compound; space group; theory; result; expt.
Cs2Li12Te7; P-3; r2SCAN+rVV10; "distance to the convex hull 28 meV atom⁻¹; atomisation energy per atom 3.01 eV per atom; ρ_calc 3.93 g/cc; SOC-corrected formation energy -1.171 eV per atom"; -
C8H8O4F2; P-1; r2SCAN+rVV10; "distance to the convex hull 305 meV atom⁻¹; atomisation energy per atom 4.81 eV per atom; ρ_calc 1.74 g/cc"; -
Rb3Pa3UN8; R-3m; r²SCAN; "distance to the convex hull 27 meV atom⁻¹; atomisation energy per atom 5.73 eV per atom; ρ_calc 7.24 g/cc; SOC-corrected formation energy -1.418 eV per atom"; -
Li8Be5(BO3)6; P-1; r²SCAN; "distance to the convex hull 3 meV atom⁻¹; atomisation energy per atom 5.89 eV per atom; ρ_calc 2.41 g/cc"; -
RbKGeTeSe2; C2/m; r2SCAN+rVV10; "distance to the convex hull 45 meV atom⁻¹; atomisation energy per atom 3.18 eV per atom; ρ_calc 3.82 g/cc; SOC-corrected formation energy -0.892 eV per atom"; -
Na2TeBr6; R-3; r2SCAN+rVV10; "distance to the convex hull 0.0 meV atom⁻¹; atomisation energy per atom 2.54 eV per atom; ρ_calc 3.94 g/cc; SOC-corrected formation energy -1.017 eV per atom"; -
Na3Ni3IO8; R-3m; r2SCAN+U; "distance to the convex hull 30 meV atom⁻¹; ρ_calc 4.74 g/cc; SOC-corrected formation energy -1.255 eV per atom"; -
Sr2FeGe2O7; P21212; r2SCAN+U; "distance to the convex hull 0.0 meV atom⁻¹; ρ_calc 4.48 g/cc"; -
LiInSe2 (LISe); R-3m; r²SCAN; "distance to the convex hull 65 meV atom⁻¹; atomisation energy per atom 3.24 eV per atom; ρ_calc 5.35 g/cc"; LiInSe2 (orthorhombic, Pna21): density 4.47 g/cm³
Ga2PoSe2; I41md; r2SCAN+rVV10; "distance to the convex hull 0.0 meV atom⁻¹; atomisation energy per atom 3.33 eV per atom; ρ_calc 5.86 g/cc; SOC-corrected formation energy -0.519 eV per atom"; -
BaS (barium monosulfide); P63/mmc; r2SCAN+rVV10; "distance to the convex hull 64 meV atom⁻¹; atomisation energy per atom 5.04 eV per atom; ρ_calc 4.38 g/cc"; BaS (Fm-3m): cohesive energy 218 kcal/mol, density 4.25 g/cm³
CaMgSc4S8; R3m; r²SCAN; "distance to the convex hull 112 meV atom⁻¹; atomisation energy per atom 5.17 eV per atom; ρ_calc 2.59 g/cc"; -
AgZnInF6; P-31c; r²SCAN; "distance to the convex hull 37 meV atom⁻¹; atomisation energy per atom 3.68 eV per atom; ρ_calc 5.08 g/cc"; -
RbNaNpBr6; P-31c; r2SCAN+rVV10; "distance to the convex hull 24 meV atom⁻¹; atomisation energy per atom 3.52 eV per atom; ρ_calc 4.06 g/cc; SOC-corrected formation energy -1.761 eV per atom"; -
CuZnF4; Cmmm; r2SCAN+U; "distance to the convex hull 14 meV atom⁻¹; ρ_calc 5.01 g/cc"; -
tetragonal potassium metaniobate; -; r²SCAN; "distance to the convex hull 0.0 meV atom⁻¹; atomisation energy per atom 5.94 eV per atom; ρ_calc 4.60 g/cc"; KNbO3 (orthorhombic, Amm2): density 4.617 g/cm³
LiPuS2; R-3m; r²SCAN; "distance to the convex hull 14 meV atom⁻¹; atomisation energy per atom 4.59 eV per atom; ρ_calc 6.07 g/cc; SOC-corrected formation energy -1.891 eV per atom"; -
Li6Ru2O7; P-1; r²SCAN; "distance to the convex hull 23 meV atom⁻¹; atomisation energy per atom 4.55 eV per atom; ρ_calc 4.25 g/cc"; -
KAgHfTe2Se; P21/m; r2SCAN+rVV10; "distance to the convex hull 0.0 meV atom⁻¹; atomisation energy per atom 4.13 eV per atom; ρ_calc 6.46 g/cc; SOC-corrected formation energy -1.040 eV per atom"; -
Tl2PaSb2Se6; C2/m; r2SCAN+rVV10; "distance to the convex hull 45 meV atom⁻¹; atomisation energy per atom 3.73 eV per atom; ρ_calc 6.61 g/cc; SOC-corrected formation energy -0.668 eV per atom"; -
GaAl3N4; Pm; r²SCAN; "distance to the convex hull 4 meV atom⁻¹; atomisation energy per atom 5.48 eV per atom; ρ_calc 4.03 g/cc"; -
CoFeCl4; P-42c; r2SCAN+U+rVV10; "distance to the convex hull 84 meV atom⁻¹; ρ_calc 2.89 g/cc"; -
Na2HPO4·H2O; P-1; r²SCAN; "distance to the convex hull 0.0 meV atom⁻¹; atomisation energy per atom 4.30 eV per atom; ρ_calc 2.42 g/cc"; -
Li6Zn3(BO3)4; P-1; r²SCAN; "distance to the convex hull 0.0 meV atom⁻¹; atomisation energy per atom 5.22 eV per atom; ρ_calc 3.16 g/cc"; -
Ba6As2SeS; P21/c; r2SCAN+rVV10; "distance to the convex hull 90 meV atom⁻¹; atomisation energy per atom 4.10 eV per atom; ρ_calc 4.63 g/cc"; -
Na3Tl3MnI8; R-3m; r2SCAN+U+rVV10; "distance to the convex hull 39 meV atom⁻¹; ρ_calc 5.03 g/cc; SOC-corrected formation energy -0.972 eV per atom"; -
Ba3Ge2As4; C2/c; r2SCAN+rVV10; "distance to the convex hull 85 meV atom⁻¹; atomisation energy per atom 3.88 eV per atom; ρ_calc 5.09 g/cc"; -
AlMoO3; P21/m; r2SCAN+U; "distance to the convex hull 89 meV atom⁻¹; ρ_calc 4.76 g/cc"; -
TlPuCl6; R-3; r2SCAN+U; "distance to the convex hull 127 meV atom⁻¹; ρ_calc 4.23 g/cc"; -
CaPdSeO6; P312; r²SCAN; "distance to the convex hull 60 meV atom⁻¹; atomisation energy per atom 4.16 eV per atom; ρ_calc 4.91 g/cc"; -
Ba5Mn5O14; Ama2; r2SCAN+U; "distance to the convex hull 0.0 meV atom⁻¹; ρ_calc 5.96 g/cc"; -
Rb2SrNpO4; P2/m; r²SCAN; "distance to the convex hull 4 meV atom⁻¹; atomisation energy per atom 5.04 eV per atom; ρ_calc 6.22 g/cc; SOC-corrected formation energy -2.652 eV per atom"; -